First-principles data

At the DFT-r2SCAN level, H2MgO8Se2 (011) (No. 14) (O (out of HO) termination above half a plane of O, Se, H, H (out of HO) and 2 O) shows an outward displacement of the outermost O atoms relative to the slab centre of -0.48 Å.